We ran r2SCAN on ordered Mg₀.₅Zn₁.₅Ga (space group Immm) and found that its C44 is 18.0 GPa, its C55 is 10.2 GPa and its C66 is 22.8 GPa.

We ran r2SCAN on CaLaPt₂Si₂ (space group P-3m1) and found that its real part of the dielectric constant at a wavelength of 633 nm is -7.6 and its dielectric loss factor ε″ at 633 nm wavelength is 12.

When Pr₄C₂Cl₅ (space group Immm) is calculated with r2SCAN, the ΔSC (no 4f moments) is 0.039 meV, the London magnetic penetration depth with 4f moments neglected is 120 nm, the coherence length ξ neglecting 4f moments is 1600 nm, the renormalized Sommerfeld coefficient γ0(1 + λep) is 7.9 mJ/(K² mol of formula units), the electronic density of states N(EF) for both spin directions is 0.21 per eV per atom and the Drude plasma energy is 2.0 eV.

We ran r²SCAN+rVV10 on TiIr₃(100)/Au(111), fit 2 and found that its ideal work of separation is 3.97 J/m^2, its shortest interfacial contact distance is 2.75 Å and its contact potential is -0.108 eV.

We ran r2SCAN on LaMg₂NbN₄ (space group I-42m) and found that its net spin moment is 0.00 μB per atom.

When Cu₂(HF)₂(HF₂)F₂ (space group C2/c) is calculated with r²SCAN+U, the convex hull distance ΔE_hull is 66 meV/atom and the D_calc is 3.18 g/cm^3.

We ran r2SCAN on Li₂Ba₂Pb₇(P₄O₁₃)₂(P₂O₇)₂ (space group P-1) and found that its 5p orbital population per Ba atom (occupied states) is 6.0, its occupied Ba 5p band centre relative to the VBM is -10.09 eV, its 6s orbital population per Pb atom (occupied states) is 1.9, its occupied Pb 6s band centre relative to the VBM is -4.83 eV, its 6p orbital population per Pb atom (occupied states) is 0.8 and its occupied Pb 6p band centre relative to the VBM is -3.54 eV.

When a-H₄₆Si₃₀N₁₄O₁₀ (density 1.978 g/cm³) is calculated with r²SCAN+rVV10 (remark: a learned potential made the glass), the mean Z*_H is -0.42 e, the mean Z*_N is -2.31 e, the mean Z*_O is -1.93 e and the mean Z*_Si is 2.35 e.

We ran HSE06 on BaNiSi (space group P4/nmm) and found that its calculated band-gap energy is 0.00 eV.

We ran r2SCAN on La₃Pd₂AgIn₃ (space group P-62m) and found that its Im ε_inter at ħω = 0.5 eV is 33, its Im ε_inter at ħω = 0.75 eV is 29, its Im ε_inter at ħω = 1 eV is 31, its Im ε_inter at ħω = 1.25 eV is 37, its Im ε_inter at ħω = 1.5 eV is 29 and its Im ε_inter at ħω = 2 eV is 21.

When MgZrCo (space group Cmcm) (under 9 GPa pressure) is calculated with PET-OMat-S (machine-learned potential), the lowest optical phonon frequency at Γ (imaginary shown as negative) is 99.20 cm⁻¹.

We ran anisotropic Eliashberg theory in PBEsol on Sc₈C₂N₃ (space group C2/m) and found that its critical temperature within the anisotropic Migdal–Eliashberg formalism is 0.0 K.

When TaOsP (space group P-62m) is calculated with r2SCAN, the V/N is 14.3 A^3/atom.

When Ce₂AlVO₆ (space group P2₁/c) is calculated with HSE06, the size of the largest magnetic moment inside any vanadium atomic sphere is 1.50 μ_B and the size of the largest magnetic moment inside any cerium atomic sphere is 0.95 μ_B.

When a neutral yttrium monovacancy (site 2 of 2) in Y₃RhPd₂In₂Sn (space group Cm) (relative to the pure elements, supercell of 27 atoms) is calculated with r²SCAN+SOC (remark: doubtful: it includes the strain energy of another functional's geometry), the defect formation energy is 3.41 eV.

We ran r2SCAN on Pt₂TiO₆(101) surface (space group P2/m) and found that its surface ionization potential (IP) is 6.91 eV.

We ran r2SCAN on La2CuAu3 (space group Pmm2) and found that its C11 is 86.1 GPa, its C12 is 58.0 GPa, its C13 is 54.8 GPa, its C22 is 130 GPa, its C23 is 111 GPa and its C33 is 133 GPa.

When SrIr₂GaGe (space group P4/nmm) is calculated with r2SCAN, the average Bader volume of Sr is 16.9 Å3, the average Bader volume of Ir is 23.7 Å3, the average Bader volume of Ga is 14.2 Å3 and the average Bader volume of Ge is 15.2 Å3.

We ran HSE06 on n-type carriers in Tb₃WB₇ (space group Cmcm) and found that its Seebeck coefficient at 900 K and a carrier concentration of 1e+18 cm⁻³ is -7 uV/K, its Seebeck coefficient at 900 K and a carrier concentration of 1e+19 cm⁻³ is -8 uV/K, its Seebeck coefficient at 900 K and a carrier concentration of 1e+20 cm⁻³ is -12 uV/K and its Seebeck coefficient at 900 K and a carrier concentration of 1e+21 cm⁻³ is -43 uV/K.

We ran r2SCAN on Fe₆Zn (space group C2/m) (remark: the magnetic order is undecided) and found that its largest local moment is 2.81 μ_B, its volume magnetization μ0M is 2.20 T, its abs(P(EF)) is 59 % and its E(lowest non-FM order) − E(FM) is 1 meV per magnetic atom.

When MnFeIr₄Ga₈ (space group C2/m) is calculated with PBEsol, the formation energy is -0.36 eV per atom.

When Ba4As2S (space group I-42d) is calculated with r²SCAN+SOC, the a-axis Seebeck coefficient αa (undoped, T = 900 K) is -374 uV/K and the Seebeck coefficient Sc of the undoped material at 900 K is -436 uV/K.

We ran r2SCAN on PrNiGa₂ (space group Cmmm) and found that its average Bader volume of Pr is 21.1 Å3, its average Bader volume of Ni is 15.9 Å3 and its average Bader volume of Ga is 19.9 Å3.

We ran r²SCAN with HSE06 band edges on the ZnO(0001)/NiGa interface (remark: this method failed its lab check) and found that its n-SBH is 0.41 eV and its p-SBH is 2.09 eV.

When MgB₂O₄ (space group P2₁/c) is calculated with r2SCAN, the B0 is 162 GPa.

When TiAu₂ (space group I4/mmm) is calculated with r2SCAN, the calculated band-gap energy is 0.00 eV.

When 2H delafossite CuGaO₂ is calculated with r2SCAN, the fixed-lattice el-ph contribution to dE_g/dT at 300 K is -0.30 meV/K, the explicit (electron-phonon) part of the zero-point shift of Eg is -223 meV and the electron-phonon renormalization of the band gap at 300 K (fixed lattice) is -279 meV.

When Sr₂Fe₂O₅(111) surface (space group Fmmm) is calculated with r2SCAN, the specific surface energy is 0.93 J/m^2.

When CaSb₂O₆(10-12)/GaP(100) is calculated with r²SCAN+rVV10, the ideal work of separation is 1.64 J/m^2, the shortest interfacial contact distance is 1.85 Å and the interface dipole Δ is -0.29 eV.

We ran r²SCAN+U on the (0001) surface of MgNiO3 (space group R-3) (ending in Mg over 3 O) and found that its offset of occupied surface levels above the VB edge is 0.51 eV and its direction-averaged surface stress (tensile positive) is -1.2 N/m.

We ran r2SCAN on LaIrPtGa₅ (space group Imm2) and found that its Im ε_inter at ħω = 3 eV is 14 and its Im ε_inter at ħω = 5 eV is 8.6.

We ran PBEsol+DMFT on Mn₂Co₂Al₇ (space group C2/m) (under biaxial strain of +1% in the (001) plane) and found that its maximum long-time d-shell magnetic moment in the paramagnetic phase is 1.736 μ_B and its largest equal-time local magnetic moment of any d shell is 2.481 μ_B.